Calculated properties

HSEsol predicts that Tl4CdF6 [I4/mmm] has a formation energy of -1.85 eV per atom.
DFT-r2SCAN gives Pd3Pb2S2 [C2/m] a formation energy of -0.48 eV per atom.
DFT-r2SCAN gives K2CuTaO4 [P4/mmm] a formation energy of -2.23 eV per atom.
r2SCAN+rVV10 predicts that Rb2S3 [Cmc21] has a formation energy of -0.98 eV per atom.
r2SCAN+U gives RhWO4 [Cmmm] a formation energy of -1.68 eV per atom.
DFT-r2SCAN gives KTa(PO4)2 [R-3] a formation energy of -2.66 eV per atom.
DFT-PBE gives Li2SrGe [Pmmn] a formation energy of -0.43 eV per atom.
r2SCAN+rVV10 gives Tl2Sn2Te3 [C2/m] a formation energy of -0.27 eV per atom.
DFT-PBE predicts that NaGeSbO5 [C2/c] has a formation energy of -1.60 eV per atom.
DFT-PBE predicts that Cs5GdO3Te [Cm] has a formation energy of -1.56 eV per atom.
r2SCAN+rVV10 gives CsCdSbTe2S [Cmc21] a formation energy of -0.68 eV per atom.
DFT-r2SCAN gives LuNiGe3 [Cmmm] a formation energy of -0.52 eV per atom.